[HSE06 + SOC] SiSn (Sn content 9.375%)/SiGe (Ge content 50%), strained to Si (001): CBM of Si₀.₅Ge₀.₅ relative to Si₀.₉₀₆₂₅Sn₀.₀₉₃₇₅ = 0.213 eV, calculated bandgap of Si₀.₉₀₆₂₅Sn₀.₀₉₃₇₅ = 0.693 eV, calculated bandgap of Si₀.₅Ge₀.₅ = 0.781 eV
[a dielectric-dependent hybrid + SOC] β-Al₀.₇₅In₀.₅Ga₀.₇₅O₃/β-(Al₀.₁₂₅Ga₀.₈₇₅)₂O₃, strained to β-Ga₂O₃ (001): CBM of β-(Al0.125Ga0.875)2O3 relative to β-Al0.75In0.5Ga0.75O3 = 0.125 eV, calculated bandgap of β-Al₀.₇₅In₀.₅Ga₀.₇₅O₃ = 4.990 eV, calculated bandgap of β-(Al0.125Ga0.875)2O3 = 5.231 eV
[HSE06 + SOC] In0.6875Ga0.3125P/In0.0625Al0.375Ga0.5625P on GaAs(001): CBM of In₀.₀₆₂₅Al₀.₃₇₅Ga₀.₅₆₂₅P relative to In₀.₆₈₇₅Ga₀.₃₁₂₅P = 0.044 eV, VBM of In₀.₆₈₇₅Ga₀.₃₁₂₅P relative to In₀.₀₆₂₅Al₀.₃₇₅Ga₀.₅₆₂₅P = 0.114 eV, calculated bandgap of In₀.₆₈₇₅Ga₀.₃₁₂₅P = 1.670 eV, calculated bandgap of In₀.₀₆₂₅Al₀.₃₇₅Ga₀.₅₆₂₅P = 1.829 eV
[HSE06 + SOC] CdSeTe (Te content 43.75%)/CdS₀.₁₈₇₅Se₀.₀₆₂₅Te₀.₇₅, strained to MgTe (001): CBM of CdS₀.₁₈₇₅Se₀.₀₆₂₅Te₀.₇₅ relative to CdSe₀.₅₆₂₅Te₀.₄₃₇₅ = 0.155 eV, VBM of CdSe₀.₅₆₂₅Te₀.₄₃₇₅ relative to CdS₀.₁₈₇₅Se₀.₀₆₂₅Te₀.₇₅ = -0.122 eV, calculated bandgap of CdSe₀.₅₆₂₅Te₀.₄₃₇₅ = 1.086 eV, calculated bandgap of CdS₀.₁₈₇₅Se₀.₀₆₂₅Te₀.₇₅ = 1.119 eV
[HSE06 + SOC] AlGaN (Al content 6.25%)/AlGaN (Al content 75%), strained to GaN (0001): CBM of Al₀.₇₅Ga₀.₂₅N relative to Al₀.₀₆₂₅Ga₀.₉₃₇₅N = 0.833 eV, calculated bandgap of Al₀.₀₆₂₅Ga₀.₉₃₇₅N = 3.346 eV, calculated bandgap of Al₀.₇₅Ga₀.₂₅N = 4.544 eV
[HSE06 + SOC] Hg₀.₂₅Zn₀.₇₅S₀.₅₆₂₅Se₀.₄₃₇₅/ZnSe, strained to ZnSe (001): CBM of ZnSe relative to Hg₀.₂₅Zn₀.₇₅S₀.₅₆₂₅Se₀.₄₃₇₅ = 0.554 eV, VBM of Hg₀.₂₅Zn₀.₇₅S₀.₅₆₂₅Se₀.₄₃₇₅ relative to ZnSe = -0.100 eV, calculated bandgap of Hg₀.₂₅Zn₀.₇₅S₀.₅₆₂₅Se₀.₄₃₇₅ = 1.869 eV, calculated bandgap of ZnSe = 2.323 eV
[HSE06 + SOC] MgSe/MgS on Zn0.6875Cd0.3125Se(001): CBM of MgS relative to MgSe = 0.130 eV, VBM of MgSe relative to MgS = 0.686 eV, calculated bandgap of MgSe = 3.54 eV, calculated bandgap of MgS = 4.36 eV
[HSE06 + SOC] Zn0.4375Cd0.5625Se/ZnS0.3125Te0.6875 on Zn0.4375Cd0.5625Se(001): CBM of ZnS₀.₃₁₂₅Te₀.₆₈₇₅ relative to Zn₀.₄₃₇₅Cd₀.₅₆₂₅Se = 0.745 eV, VBM of Zn₀.₄₃₇₅Cd₀.₅₆₂₅Se relative to ZnS₀.₃₁₂₅Te₀.₆₈₇₅ = -0.698 eV, calculated bandgap of Zn₀.₄₃₇₅Cd₀.₅₆₂₅Se = 1.69 eV, calculated bandgap of ZnS₀.₃₁₂₅Te₀.₆₈₇₅ = 1.74 eV
[HSE06 + SOC] In₀.₁₈₇₅Ga₀.₈₁₂₅As₀.₈₇₅P₀.₁₂₅/AlAsP (P content 31.25%), strained to GaAs (110): CBM of AlAs₀.₆₈₇₅P₀.₃₁₂₅ relative to In₀.₁₈₇₅Ga₀.₈₁₂₅As₀.₈₇₅P₀.₁₂₅ = 0.092 eV, VBM of In₀.₁₈₇₅Ga₀.₈₁₂₅As₀.₈₇₅P₀.₁₂₅ relative to AlAs₀.₆₈₇₅P₀.₃₁₂₅ = 0.709 eV, calculated bandgap of In₀.₁₈₇₅Ga₀.₈₁₂₅As₀.₈₇₅P₀.₁₂₅ = 1.182 eV, calculated bandgap of AlAs₀.₆₈₇₅P₀.₃₁₂₅ = 1.983 eV
[a dielectric-dependent hybrid + SOC] LaYO₃/Ba₀.₅Sr₀.₅ZrO₃, strained to Ba₀.₅Sr₀.₅ZrO₃ (001) (remark: this method failed a lab check: barrier for electrons): CBM of Ba₀.₅Sr₀.₅ZrO₃ relative to LaYO₃ = -1.69 eV
[HSE06 + SOC] GaAsSb (Sb content 62.5%)/In₀.₀₆₂₅Ga₀.₉₃₇₅As₀.₄₃₇₅Sb₀.₅₆₂₅, strained to GaSb (001): CBM of In₀.₀₆₂₅Ga₀.₉₃₇₅As₀.₄₃₇₅Sb₀.₅₆₂₅ relative to GaAs₀.₃₇₅Sb₀.₆₂₅ = -0.0517 eV, VBM of GaAs₀.₃₇₅Sb₀.₆₂₅ relative to In₀.₀₆₂₅Ga₀.₉₃₇₅As₀.₄₃₇₅Sb₀.₅₆₂₅ = 0.0468 eV, calculated bandgap of GaAs₀.₃₇₅Sb₀.₆₂₅ = 0.254 eV, calculated bandgap of In₀.₀₆₂₅Ga₀.₉₃₇₅As₀.₄₃₇₅Sb₀.₅₆₂₅ = 0.249 eV
[HSE06 + SOC] SiGe (Ge content 68.75%)/SiGe (Ge content 87.5%), strained to Ge (110): CBM of Si₀.₁₂₅Ge₀.₈₇₅ relative to Si₀.₃₁₂₅Ge₀.₆₈₇₅ = -0.005 eV, VBM of Si₀.₃₁₂₅Ge₀.₆₈₇₅ relative to Si₀.₁₂₅Ge₀.₈₇₅ = -0.121 eV, calculated bandgap of Si₀.₃₁₂₅Ge₀.₆₈₇₅ = 0.893 eV, calculated bandgap of Si₀.₁₂₅Ge₀.₈₇₅ = 0.767 eV
[HSE06 + SOC] AlP/AlAsP (P content 37.5%), strained to GaAs₀.₃₇₅P₀.₆₂₅ (001): CBM of AlAs₀.₆₂₅P₀.₃₇₅ relative to AlP = 0.158 eV, VBM of AlP relative to AlAs₀.₆₂₅P₀.₃₇₅ = -0.399 eV, calculated bandgap of AlP = 2.15 eV, calculated bandgap of AlAs₀.₆₂₅P₀.₃₇₅ = 1.91 eV
[a dielectric-dependent hybrid + SOC] K₀.₅Na₀.₅TaO₃/BaTiO₃, strained to GdScO₃ (001) (remark: this method failed a lab check: barrier for electrons): CBM of BaTiO₃ relative to K₀.₅Na₀.₅TaO₃ = -0.269 eV
[HSE06 + SOC] AlGaP (Al content 68.75%)/GaP, strained to GaP (110): CBM of GaP relative to Al₀.₆₈₇₅Ga₀.₃₁₂₅P = 0.419 eV, VBM of Al₀.₆₈₇₅Ga₀.₃₁₂₅P relative to GaP = -0.395 eV, calculated bandgap of Al₀.₆₈₇₅Ga₀.₃₁₂₅P = 2.195 eV, calculated bandgap of GaP = 2.218 eV
[HSE06 + SOC] In0.9375Ga0.0625P/In0.6875Ga0.3125As0.5625P0.4375 on InP(001): CBM of In₀.₆₈₇₅Ga₀.₃₁₂₅As₀.₅₆₂₅P₀.₄₃₇₅ relative to In₀.₉₃₇₅Ga₀.₀₆₂₅P = -0.202 eV, VBM of In₀.₉₃₇₅Ga₀.₀₆₂₅P relative to In₀.₆₈₇₅Ga₀.₃₁₂₅As₀.₅₆₂₅P₀.₄₃₇₅ = -0.278 eV, calculated bandgap of In₀.₉₃₇₅Ga₀.₀₆₂₅P = 1.365 eV, calculated bandgap of In₀.₆₈₇₅Ga₀.₃₁₂₅As₀.₅₆₂₅P₀.₄₃₇₅ = 0.884 eV